Computed values

DFT (LDA) run on orthorhombic Co3AgCu4 (Pmm2, orthorhombic), using the Pt3AgCu4 cell parameters finished: total magnetic moment per atom = 0.59 μB/atom
DFT-r2SCAN run on monoclinic Pd3B (C2/m, monoclinic) finished: total magnetic moment per atom = 0.00 μB/atom
r²SCAN+rVV10 run on LaAg2Bi2 (Cmcm) finished: total magnetic moment per atom = 0.00 μB/atom
DFT-r2SCAN run on Y2Fe7B3 (P6/mmm) finished: total magnetic moment per atom = 0.00 μB/atom
DFT-HSE06 run on trigonal K2BaMnV2O8 (P-3m1, trigonal), +2% biaxial strain parallel to (11-20) finished: total magnetic moment per atom = 0.36 μB/atom
DFT-r2SCAN run on tetragonal La5Cu2Sn (I4/mcm, tetragonal) finished: total magnetic moment per atom = 0.14 μB/atom
DFT-r2SCAN run on orthorhombic Y2Co2Ga (Immm, orthorhombic) finished: total magnetic moment per atom = 0.48 μB/atom
HISS run on PuAl2 (Cmmm) finished: total magnetic moment per atom = 0.00 μB/atom
r²SCAN+rVV10 run on fergusonite HoNbO4 (remark: 4f moments left out) finished: total magnetic moment per atom = 0.00 μB/atom
HSE06+D3 run on orthorhombic Cd5OS4 (Cmc21, orthorhombic) finished: total magnetic moment per atom = 0.00 μB/atom
DFT-r2SCAN run on orthorhombic Zn2NCl (Pna21, orthorhombic) finished: total magnetic moment per atom = 0.00 μB/atom
DFT (LDA) run on hexagonal PrPtPdIn (P63mc, hexagonal) finished: total magnetic moment per atom = 0.52 μB/atom